Calculated properties

The O-Mg pair (OC–MgSi) in 4H-SiC (No. 186) was studied in HSE06 hybrid DFT, where its pair binding energy (p-type limit, EF = Ev, isolated defects minus complex) equals 1.71 eV, its pair binding energy (EF = Ev + Eg/2, isolated defects minus complex) equals 3.56 eV, its pair binding energy (n-type limit, EF = Ec, isolated defects minus complex) equals 1.84 eV and its pair binding energy (neutral defects, isolated defects minus complex) equals 6.17 eV. Within r2SCAN meta-GGA, the Li-Ba pair (Li_i–Ba_Hf) in m-HfO2 is found to have a pair binding energy (Ba_Hf^{-2} + Li_i^{+1} ⇌ (Ba_Hf-Li_i)^{-1}, isolated defects minus complex) of 0.68 eV. Within HSE06 hybrid DFT, the Sc-Nb pair (ScZr–NbZr) in monoclinic ZrO2 is found to have a pair binding energy (EF = Ev + Eg/2, isolated defects minus complex) of 0.27 eV, a pair binding energy (n-type limit, EF = Ec, isolated defects minus complex) of -0.15 eV and a pair binding energy (neutral defects, isolated defects minus complex) of 3.47 eV. Within PBE0, the N-F pair (NO–FO) in corundum (Al2O3) is found to have a pair binding energy (F_O^{+1} + N_O^{+2} ⇌ (F_O-N_O)^{+3}, isolated defects minus complex) of -0.60 eV, a pair binding energy (F_O^{+1} + N_O^{+1} ⇌ (F_O-N_O)^{+2}, isolated defects minus complex) of -0.15 eV, a pair binding energy (F_O^{+1} + N_O^{0} ⇌ (F_O-N_O)^{+1}, isolated defects minus complex) of 0.15 eV, a pair binding energy (F_O^{+1} + N_O^{-1} ⇌ (F_O-N_O)^{0}, isolated defects minus complex) of 0.73 eV and a pair binding energy (F_O^{-1} + N_O^{-1} ⇌ (F_O-N_O)^{-2}, isolated defects minus complex) of -0.06 eV. Be on Ga's site next to interstitial Li in wurtzite GaN (P63mc) was studied in HSE06 hybrid DFT, where its pair binding energy (Be_Ga^{-1} + Li_i^{+1} ⇌ (Be_Ga-Li_i)^{0}, isolated defects minus complex) equals 0.87 eV.